Task: estimate the r2SCAN result for In2RuFeO6 (R3) (on the lattice of Bi2RuFeO6) (remark: doubtful).
Answer: total magnetic moment per atom 0.29 μ_B/atom

Task: estimate the r2SCAN+rVV10 result for PaOBrF₂ (Pnma, #62).
Answer: total magnetic moment per atom 0.00 μ_B/atom

Q: What does r2SCAN give for Pb₂Be₄Ir₉La₂ (P6/mmm, #191)?
A: The total magnetic moment per atom is 0.00 μ_B/atom.

Task: estimate the PBE result for defect chalcopyrite ZnGa2S4 (I-4).
Answer: total magnetic moment per atom 0.00 μ_B/atom